DFT results

Within PBEsol+SOC, rock-salt yttrium monobismuthide is found to have an RMS Fermi speed of 0.67 ×10⁶ m/s, a N(E_F) for both spins of 0.19 per eV per atom, a λ_ep of 0.14, a transport EPC parameter of 0.15, a median phonon energy weighted by α_tr²F(ω)/ω of 17 meV and a phonon energy at which the cumulative resistivity at 77 K reaches 50% of its total of 11 meV.
Within PBEsol+SOC, C40 tantalum disilicide (P6₄22) is found to have an RMS Fermi speed of 0.43 ×10⁶ m/s, an Allen–Dynes logarithmically averaged phonon energy of 24 meV, an α²F(ω)/ω-weighted RMS phonon energy of 29 meV, a λ⟨ω²⟩ of 350 meV², an energy below which phonons contribute 50% of the EPC constant λ of 20 meV and a phonon cutoff energy of 51 meV.
Within DFT-r2SCAN, RhAs (Pnma) is found to have an RMS Fermi speed of 0.38 ×10⁶ m/s, an Allen–Dynes logarithmically averaged phonon energy of 15 meV, an α²F(ω)/ω-weighted RMS phonon energy of 17 meV, a λ⟨ω²⟩ of 130 meV², an energy below which phonons contribute 50% of the EPC constant λ of 15 meV and a phonon cutoff energy of 33 meV.